Computed values

Compound	Symmetry	Case	Method	Remark	Result
Cd(0001) on top of ZrO2(101) (tetragonal zirconia type)	-	-	r²SCAN+rVV10 with HSE06 band edges	-	electron injection barrier 1.14 eV
CaZn4SeTe4	Imm2	-	r2SCAN	without LO-TO splitting	ω_max(Γ) 253 cm⁻¹
orthorhombic BaO3Sn2	No. 74	n-type conduction	r²SCAN with spin–orbit coupling	The undoped crystal's own electrons and holes change the coefficient by 10 μV/K or more up to 10¹⁸ per cm³ at 900 K, and the second set's often at heavier doping and lower temperature too. Those values hang on the gap, and on giving electrons and holes the same relaxation time. r2SCAN usually makes a gap too narrow. HSE06 gives these bands a gap of 1.28 eV	thermopower S with 1e+18 carriers/cm³ at 600 K -548 uV/K; thermopower S with 1e+19 carriers/cm³ at 600 K -351 uV/K; thermopower S with 1e+20 carriers/cm³ at 600 K -168 uV/K; thermopower S with 1e+21 carriers/cm³ at 600 K -46 uV/K
tetragonal Ag2Ca3Ga	No. 123	-	HSE06	-	lowest optical phonon frequency at Γ (imaginary shown as negative) 61.45 cm⁻¹